{"compound": "tetragonal Ag₈Mg₁₆Ga₇SbTe₃₂", "space_group": "#121", "system": "(110) surface plane", "method": "r2SCAN meta-GGA", "surface energy σ [J/m^2]": 0.29}
{"compound": "orthorhombic VCr₂Pt₈", "space_group": "#71", "system": "(001) surface plane, 17.3 Å film", "method": "r2SCAN meta-GGA", "surface energy σ [J/m^2]": 2.05}
{"compound": "hexagonal ZrTi₂", "space_group": "#191", "system": "(112̄0) surface plane", "method": "r2SCAN meta-GGA", "surface energy σ [J/m^2]": 1.93}
{"compound": "TlScSe2", "space_group": "R-3m", "system": "(0001) surface", "method": "r2SCAN+rVV10", "remark": "may be polar", "surface energy σ [J/m^2]": 0.82}
{"compound": "monoclinic LiNi₃AlO₅", "space_group": "#8", "system": "(201) surface plane", "method": "r2SCAN+U", "remark": "may be polar", "surface energy σ [J/m^2]": 1.32}
{"compound": "Hf3ZrC2Sn2", "space_group": "P3m1", "system": "(11-20) surface, 6.6 Å film", "method": "DFT (PBEsol)", "surface energy σ [J/m^2]": 2.28}
{"compound": "monoclinic GdMoO₄Cl", "space_group": "#12", "system": "(001) surface plane, outermost layer O, subsurface Mo", "method": "r2SCAN meta-GGA", "surface energy σ [J/m^2]": 0.34}
{"compound": "orthorhombic YGe₃", "space_group": "#63", "system": "(110) surface plane, 7.8 Å film", "method": "MACE-MPA-0 (machine-learned potential)", "surface energy σ [J/m^2]": 1.06}
{"compound": "hexagonal Mg₂InSbTe₂", "space_group": "#186", "system": "(112̄0) surface plane", "method": "r2SCAN+rVV10", "surface energy σ [J/m^2]": 0.49}
{"compound": "cubic Ta₄H₃", "space_group": "#220", "system": "(332) surface plane", "method": "r2SCAN meta-GGA", "surface energy σ [J/m^2]": 2.29}
{"compound": "trigonal Ba₃Si₆O₁₂N₂", "space_group": "#147", "system": "(101̄1) surface plane", "method": "r2SCAN meta-GGA", "surface energy σ [J/m^2]": 1.16}
{"compound": "Hf5Sn2", "space_group": "Cmcm", "system": "(010) surface", "method": "r2SCAN meta-GGA", "surface energy σ [J/m^2]": 1.14}